Computed values

InBi₃ (space group C222)
functional: r²SCAN+rVV10
400–700 nm absorption cross section per volume of a sphere in water in the small-particle limit: 9.4 μm²/μm³
700–1350 nm absorption cross section per volume of a sphere in water in the small-particle limit: 1.5 μm²/μm³

AcMgTcO₆ (space group P312)
functional: r²SCAN
density-of-states mass of conduction electrons: 1.2 m_0
effective density of states in the conduction band at 300 K: 3.3e+19 cm⁻³
spacing of the two lowest CBs: 0.38 eV
hole eff. mass: 2.9 m_0
effective hole mass for density of states calculations: 8.0 m_0
effective density of states for holes at T = 300 K: 5.7e+20 cm⁻³

Li₄SnGeO₆ (space group C2)
functional: r²SCAN
splitting of the top two valence bands: 0.05 eV

Sc2Pt4GaSn (space group Amm2)
functional: r²SCAN
ωp: 3.32 eV
RMS Fermi velocity: 4.70 ×10⁵ m/s
product of electrical resistivity ρ and carrier mean free path λ: 23.3 ×10⁻¹⁶ Ω m²
ħω_p,min: 2.53 eV
maximum plasma frequency: 4.43 eV
resistivity–mean free path product along the best axis: 14.0 ×10⁻¹⁶ Ω m²

Ba₂La₄Sb₃N₂ (space group I4/mmm)
functional: r²SCAN+rVV10
number of 5s electrons per antimony atom in filled states: 1.6
normalized first moment of the occupied Sb 5s projected density of states about EF: -8.97 eV
number of 5p electrons per antimony atom in filled states: 4.1
normalized first moment of the occupied Sb 5p projected density of states about EF: -2.14 eV
number of 2p electrons per nitrogen atom in filled states: 4.0
normalized first moment of the occupied N 2p projected density of states about EF: -2.41 eV

film of hexagonal zinc sulfide (0001)B [4H polytype] on cubic carbon(111), coincidence cell 2
functional: r²SCAN+rVV10
shortest nearest-neighbor distance across the interface: 1.84 Å

Fm-3m Ag(110) on P21/m TiS3(001)
functional: r²SCAN+rVV10 with HSE06 band edges
remark: this method failed a lab check: a barrier's change between two metals on one substrate
electron barrier height: 0.27 eV
hole barrier height: 0.82 eV

Rh₃Pt₈Cu₂ (space group P1̄)
functional: r²SCAN
partial DOS of Rh 4d states at EF per eV and Rh atom: 2.08
partial DOS of Pt 5d states at EF per eV and Pt atom: 1.25
partial DOS of Cu 3d states at EF per eV and Cu atom: 0.51